{"compound": "gallium nitride/In0.125Al0.5625Ga0.3125N interface grown on GaN(0001)", "method": "HSE06 with spin–orbit coupling", "remark": "this method failed a lab check: barrier for holes", "valence-band offset (GaN minus In0.125Al0.5625Ga0.3125N) [eV]": 0.320}
{"compound": "lead hafnate/Sr0.5Ca0.5Zr0.5Ti0.5O3 interface grown on SrZr0.75Ti0.25O3(001)", "method": "a dielectric-dependent hybrid with spin–orbit coupling", "valence-band offset (PbHfO3 minus Sr0.5Ca0.5Zr0.5Ti0.5O3) [eV]": 1.071, "calculated Eg(PbHfO3) [eV]": 3.499, "calculated Eg(Sr0.5Ca0.5Zr0.5Ti0.5O3) [eV]": 4.620}
{"compound": "KSb0.5Ta0.5O3/YIn0.25Ga0.75O3 interface grown on SrTiO3(001)", "method": "a dielectric-dependent hybrid with spin–orbit coupling", "valence-band offset (KSb0.5Ta0.5O3 minus YIn0.25Ga0.75O3) [eV]": -0.312, "calculated Eg(KTa0.5Sb0.5O3) [eV]": 5.484, "calculated Eg(YGa0.75In0.25O3) [eV]": 5.743}
{"compound": "In0.0625Al0.3125Ga0.625N/aluminum nitride interface grown on AlN(0001)", "method": "HSE06 with spin–orbit coupling", "remark": "this method failed a lab check: barrier for holes", "valence-band offset (In0.0625Al0.3125Ga0.625N minus AlN) [eV]": 0.810}
{"compound": "Sr0.5Ca0.5Zr0.5Ti0.5O3/KTaO3 on KTaO3(001)", "method": "a dielectric-dependent hybrid with spin–orbit coupling", "valence-band offset (Sr0.5Ca0.5Zr0.5Ti0.5O3 minus KTaO3) [eV]": -0.121, "calculated Eg(Sr0.5Ca0.5Zr0.5Ti0.5O3) [eV]": 4.684, "calculated Eg(KTaO3) [eV]": 3.775}